Computed values

Task: estimate the r²SCAN shifted to the HSE06 gap result for ZrSrO3 in R-3, No. 148.
Answer: zero-frequency electronic refractive index 1.91, ion-clamped dielectric constant 3.63, index of refraction at 589 nm 1.94, birefringence in the long-wavelength limit 0.052, Δn(589 nm) 0.056 and ν_d 42

Q: What does r²SCAN+rVV10 with HSE06 band edges give for a vacancy on the Cd sublattice in SnCdCu2Te3S in Cm, No. 8 (in the growth that favours it most)?
A: The defect formation energy E^f for a mid-gap Fermi level is 0.91 eV.

Q: What does r2SCAN meta-GGA give for Dy2EuS4 in Pnma, No. 62?
A: The electron effective mass along b is 0.38 m₀, the effective electron mass in the c direction is 0.75 m₀ and the electron effective mass along the a axis is 1.6 m₀.

Task: estimate the r2SCAN meta-GGA result for AlHfIr2 in I4/mmm, No. 139.
Answer: phonon energy at 50% accumulation of the 77 K electrical resistivity 8.1 meV